DFT-r2SCAN gives olivine-type Mg2GeSe4 a mean LO phonon frequency ωLO of 35 meV.
r2SCAN + SOC predicts that holes in the valence band of rhombohedral In6TeO12 in R-3 (remark: The holes are so heavy that they may hop rather than move in bands, which the calculation assumes) has a peak thermoelectric power factor per relaxation time at 300 K of 11 ×10¹⁰ W/(m K² s), a peak thermoelectric power factor per relaxation time at 600 K of 14 ×10¹⁰ W/(m K² s) and a peak thermoelectric power factor per relaxation time at 900 K of 15 ×10¹⁰ W/(m K² s).
r2SCAN with HSE06 band edges gives thulium at the strontium position in scheelite-type SrCrO4 (Δμ at the growth limit of lowest defect ΔHf) (remark: further charges may be stable) a formation energy with the Fermi level at midgap of -0.11 eV.
r2SCAN+rVV10 gives tetragonal SrCa2BiN in P4/mmm a Ca quadrupolar coupling constant CQ (absolute value) of 9.43 MHz, a highest nuclear quadrupole resonance frequency of calcium of 2.02 MHz, an EFG Vzz (Bi) of 21.0 ×10²¹ V/m², an EFG asymmetry (Bi) of 0.00, a Bi quadrupolar coupling constant CQ (absolute value) of 214 MHz and a highest nuclear quadrupole resonance frequency of bismuth of 35.7 MHz.
DFT-r2SCAN gives V5B2Sb in I4/mcm a plasma frequency of 1.98 eV, a √⟨v_F²⟩ of 2.18 ×10⁵ m/s, an interconnect figure of merit ρλ of 30.5 ×10⁻¹⁶ Ω m², a lowest Drude plasma frequency of 1.81 eV, a Drude plasma energy (maximum over directions) of 2.29 eV and a resistivity–mean free path product along the best axis of 22.2 ×10⁻¹⁶ Ω m².
r2SCAN+U predicts that monoclinic Na3Cr(AsO4)(CO3) in P21/m has a formation energy relative to the convex hull of 76 meV atom⁻¹ and a volumetric mass density of 3.29 g/cm^3.
DFT-r2SCAN gives monoclinic LaSiF7 in P21/m an electronic dielectric constant of 2.18, a refractive index (RI) of 1.48, a birefringence magnitude of 0.017, a reflectance R (hν < Eg) of 0.037, a high-frequency polarizability α∞ of 8.12 Å³ per formula unit and a maximum polar LO phonon wavenumber of 862 cm-1.
RPA@r2SCAN predicts that monoclinic NiAgIr3 in Cm (remark: doubtful: it includes the strain energy of another functional's geometry) has a formation energy of 0.2 eV atom⁻¹.